Computed values

Al1 Co1 Y2 [P63/mmc, no. 194] by DFT-r2SCAN -> density 4.62 g/cm³, energy above competing phases 149 meV/atom, cohesive energy 4.30 eV/atom, states at Fermi level 0.80 per eV per atom
Cu3 Mg1 Si2 [Immm, no. 71] by DFT-r2SCAN -> colour CIELAB (L*) 69, colour CIELAB (a*) 10, colour CIELAB (b*) -13, colour CIELAB (C*) 16
Nd2 O2 Te1 [I4/mmm, no. 139], temp. 300 K by DFT-r2SCAN -> frequency below which heat is carried (50%) 74 cm-1, frequency below which heat is carried (90%) 381 cm-1
Mg4MnB10 [P6/mmm] by PBEsol+DMFT at 600 K with a fixed double counting, paramagnetic -> paramagnet's gap by DMFT 0.0 eV, largest instantaneous local moment along one axis by DMFT 3.01 μB, paramagnet's largest lasting local moment along one axis by DMFT 2.56 μB